According to PBE0, substitutional C on the O site next to substitutional Zr on the Si site in quartz (silicon(IV) oxide) (space group P3221) (remark: C_O–Zr_Si(-1) has rearranged away from the named sites) has a transition level ε(−1/0) measured from the VBM of 4.45 eV. At the DD-RSH-CAM level, substitutional O on the P site in ordered GaAs0.875P0.125 (space group F-43m) shows a transition level ε(0/+1) measured from the VBM of 0.86 eV, a transition level ε(0/+1) measured down from the CBM of 0.77 eV, a transition level ε(−1/0) measured from the VBM of 1.16 eV and a transition level ε(−1/0) measured down from the CBM of 0.47 eV. At the r2SCAN with HSE06 band edges level, substitutional F on the O site in Ge(SO3)2 (space group P21/c) (4e site (0.3, 0.72, 0.59)) shows a transition level ε(0/+1) measured from the VBM of 2.39 eV, a transition level ε(0/+1) measured down from the CBM of 2.68 eV, a transition level ε(−1/0) measured from the VBM of 4.23 eV and a transition level ε(−1/0) measured down from the CBM of 0.84 eV. At the r2SCAN with HSE06 band edges level, substitutional Mg on the Na site in trisodium trithioarsenite (space group P213) (crystallographic site 4a located at 0.82, 0.82, 0.82) (remark: further charges may be stable) shows a transition level ε(−1/+1) measured from the VBM of 2.35 eV and a transition level ε(−1/+1) measured down from the CBM of 1.08 eV. At the r2SCAN with HSE06 band edges level, a missing Si atom in BeCdSi2P4 (space group I-4) (Wyck. 2b, frac. coords. 0 0 0.5) shows a transition level ε(0/+2) measured from the VBM of 0.37 eV and a transition level ε(0/+2) measured down from the CBM of 1.69 eV. According to HSE, a missing Al atom in MgInAlTe4 (space group I-4) has a transition level ε(+2/+3) measured from the VBM of 0.27 eV, a transition level ε(+2/+3) measured down from the CBM of 1.91 eV, a transition level ε(+1/+2) measured from the VBM of 0.53 eV, a transition level ε(+1/+2) measured down from the CBM of 1.65 eV, a transition level ε(0/+1) measured from the VBM of 0.58 eV and a transition level ε(0/+1) measured down from the CBM of 1.60 eV. According to HSE, Zn vacancy in chalcopyrite ZnSnN2 (space group I-42d) (remark: further charges may be stable) has a transition level ε(−2/+2) measured from the VBM of 1.06 eV and a transition level ε(−2/+2) measured down from the CBM of 0.11 eV. At the r2SCAN+rVV10 with HSE06 band edges level, a Ge-on-As antisite in K2GeAs2 (space group Ibam) shows a transition level ε(−1/0) measured from the VBM of 0.95 eV and a transition level ε(−1/0) measured down from the CBM of 0.63 eV.